With r2SCAN, we obtain for KNa5(PO4)2 in P21 a largest longitudinal piezoelectric stress coefficient of 0.50 C/m², a largest longitudinal piezoelectric strain coefficient of 12.3 pC/N, a largest longitudinal piezoelectric voltage coefficient of 226.6 mV m/N, a largest piezoelectric shear coefficient of 22.8 pC/N, a hydrostatic piezoelectric coefficient of 1.1 pC/N and a largest coupling of a longitudinal thickness vibration of 6.2 %.